DFT results

EAM (force field) run on Zr8Cu2FeNi in P422 finished: cell volume V = 216.1 Å³, number of formula units Z = 1
PBEsol run on HfVMnSi2 in C2/m finished: conventional cell volume (20 atoms) = 282.9 Å³, volume per atom = 14.15 Å³
r²SCAN run on SrCuZnAs2 in I-4m2 finished: cell volume V = 205.0 Å³, number of formula units Z = 2
PET-OMAD-S (machine-learned potential) run on 4H-silicon carbide finished: unit-cell volume (Z = 4) = 82.81 Å³